Calculations on Pt4Os (space group R-3m, no. 166) with r2SCAN, intrinsic part, bands filled at 300 K yield a spin Hall conductivity in r2SCAN with the spin along its own flow of 345 ħ/e S/cm and a spin Hall conductivity in r2SCAN of 1263 ħ/e S/cm.
With r2SCAN, intrinsic part, bands filled at 300 K, we obtain for Ir3Ru2Mg (space group P4/mmm, no. 123) a spin Hall conductivity in r2SCAN with the spin along its own flow of 62 ħ/e S/cm and a spin Hall conductivity in r2SCAN of 894 ħ/e S/cm.
With r2SCAN, intrinsic part, bands filled at 300 K, we obtain for In2Ir3Li3 (space group P-4m2, no. 115) a spin Hall conductivity in r2SCAN with the spin along its own flow of 330 ħ/e S/cm and a spin Hall conductivity in r2SCAN of 509 ħ/e S/cm.